Calculated properties

r2SCAN+rVV10 run on BiCu3O2(SeO3)2I (Pmmn) finished: bulk over shear modulus = 2.50, longitudinal sound speed = 4.03 km/s, transverse sound speed = 2.06 km/s, mean sound speed = 2.30 km/s, Debye temperature = 278 K, minimum lattice thermal conductivity = 0.74 W/(m K)
r2SCAN+rVV10 run on BaZnSn2F8 (P-1) finished: bulk over shear modulus = 2.73, longitudinal sound speed = 3.08 km/s, transverse sound speed = 1.53 km/s, mean sound speed = 1.71 km/s, Debye temperature = 205 K, minimum lattice thermal conductivity = 0.55 W/(m K)
r2SCAN+rVV10 run on Ti2SeS3 (R-3m) finished: bulk over shear modulus = 1.95, longitudinal sound speed = 4.21 km/s, transverse sound speed = 2.32 km/s, mean sound speed = 2.59 km/s, Debye temperature = 281 K, minimum lattice thermal conductivity = 0.65 W/(m K)
r²SCAN run on tetragonal WPd3Pt4 (I4/mmm) (remark: metallic, and in good metals electrons carry most of the heat) finished: bulk over shear modulus = 2.80, longitudinal sound speed = 4.50 km/s, transverse sound speed = 2.21 km/s, mean sound speed = 2.48 km/s, Debye temperature = 299 K, minimum lattice thermal conductivity = 0.81 W/(m K)
r2SCAN+rVV10 run on monoclinic Ba3Pt2As4 (C2/m) (remark: metallic, and in good metals electrons carry most of the heat) finished: bulk over shear modulus = 2.08, longitudinal sound speed = 3.75 km/s, transverse sound speed = 2.03 km/s, mean sound speed = 2.26 km/s, Debye temperature = 227 K, minimum lattice thermal conductivity = 0.49 W/(m K)
r²SCAN run on tetragonal Cu4Zn4Ga (I4/mmm) (remark: metallic, and in good metals electrons carry most of the heat) finished: bulk over shear modulus = 2.83, longitudinal sound speed = 4.68 km/s, transverse sound speed = 2.29 km/s, mean sound speed = 2.57 km/s, Debye temperature = 328 K, minimum lattice thermal conductivity = 0.94 W/(m K)
r²SCAN run on rhombohedral V2IrN (R3m) (remark: metallic, and in good metals electrons carry most of the heat) finished: bulk over shear modulus = 1.99, longitudinal sound speed = 6.67 km/s, transverse sound speed = 3.66 km/s, mean sound speed = 4.08 km/s, Debye temperature = 544 K, minimum lattice thermal conductivity = 1.6 W/(m K)
r²SCAN run on orthorhombic MgCoCrS4 (Imma) finished: bulk over shear modulus = 2.43, longitudinal sound speed = 6.47 km/s, transverse sound speed = 3.34 km/s, mean sound speed = 3.74 km/s, Debye temperature = 426 K, minimum lattice thermal conductivity = 1.1 W/(m K)